SmTaO4 (P2/c) by r²SCAN → modulus of rigidity (G) 75.2 GPa, elastic modulus (E) 196 GPa, Poisson's ratio (μ) 0.30, density 8.52 g cm⁻³, modulus of hydrostatic compression 159 GPa, universal anisotropy 0.24; vs lab value: SmTaO4 (C2/c): density 8.55 g/cm³ (X-ray diffraction)